Simulation summary

Compound & Space group & Case & Method & Remark & Result \\
\hline
Ca$_{2}$LaPt & Pnma & - & DFT-r2SCAN & - & states at the Fermi level per eV per atom of its element (Ca 3d) 0.49; states at the Fermi level per eV per atom of its element (La 5d) 1.60; states at the Fermi level per eV per atom of its element (La 4f) 0.088; states at the Fermi level per eV per atom of its element (Pt 5d) 0.12 \\
Cu$_{2}$CdSiTe$_{2}$S$_{2}$ & C2 & (100) surface plane & the study of adsorption in HSE06 (starting from r2SCAN's structures) & - & adsorption energy of H by HSE06 1.42 eV \\
TlVO$_{2}$(SO$_{4}$)·3H$_{2}$O & P2$_{1}$ & - & DFT-r2SCAN & - & largest Pockels coefficient 7.89 pm/V; largest n3r 41.0 pm/V; largest n3r over the permittivity along the field 4.64 pm/V \\
Y$_{2}$RhSe & Cmcm & - & DFT-r2SCAN & - & unscreened plasma energy of free electrons 3.61 eV; least unscreened plasma energy over polarisations 1.68 eV; lowest plasmon 12.61 eV; sunlight absorbed by an opaque piece 53 %; daylight through a 10 nm film 37 %; width of hyperbolic range 0.20 eV \\
Sr$_{3}$Cu$_{2}$Tc$_{3}$O$_{10}$ & P1 & - & r2SCAN+U & - & largest atomic moment 1.53 μB; magnetisation 0.00 T; lead of parallel spins over the best other order -337 meV per magnetic atom \\
orthorhombic SrSn(010)/cubic InSb(110) interface & - & - & r2SCAN+rVV10 & - & shortest distance across 3.09 Å; interface dipole -2.25 eV \\
Pd$_{3}$Au$_{12}$Zn & P4/mmm & - & DFT-r2SCAN & - & interband ε2 (0.5 eV) 45; interband ε2 (0.75 eV) 27; interband ε2 (1 eV) 16; interband ε2 (1.25 eV) 15; interband ε2 (1.5 eV) 13; interband ε2 (2 eV) 10 \\
CaErAgTe$_{3}$ & P2$_{1}$/m & - & r2SCAN+rVV10 & 4f levels left out & energy above hull 5 meV/atom; density 6.61 g/cm³; formation energy with spin-orbit coupling -1.332 eV/atom \\
I4/mcm TiSb2(110) on Fm-3m VN(100) & - & - & r2SCAN+rVV10 & - & work of separation 1.50 J/m²; shortest distance across 2.03 Å; contact potential 0.86 eV \\
trigonal MgBe$_{2}$N$_{2}$(0001)/hexagonal WS$_{2}$(0001) interface & - & - & r2SCAN+rVV10 & - & work of separation 0.40 J/m²; shortest distance across 2.82 Å; interface dipole -0.25 eV \\
Ni$_{2}$In & Pnma & under uniaxial strain of +0.5% in the [001] direction & DFT-r2SCAN & - & lattice constant a 5.304 Å; lattice constant b 3.914 Å; lattice constant c 7.835 Å; density 9.483 g/cm³; mean distance to the nearest neighbour 2.558 Å; shortest distance from In to its first shell of neighbours 2.548 Å \\
CoPtZnO$_{4}$ & Imma & - & PBEsol+DMFT & - & largest lasting moment of a d shell in the paramagnet 2.847 μB; largest instantaneous moment of a d shell 2.876 μB \\